{"compound": "Ag2In2SeS3", "space_group": "C2", "system": "(110) surface, ending in Ag over S and Ag, from the bulk band edges", "method": "r2SCAN+rVV10", "surface electron affinity [eV]": 5.2}